Calculations on As1 Cd1 In1 Mg1 Se2 (space group P3m1) (start: r²SCAN, carriers: electrons) with G0W0@r2SCAN, with spin-orbit coupling where it matters, averaged at 300 K, over all directions yield a ⟨me*⟩ (G₀W₀) of 0.10 m_e.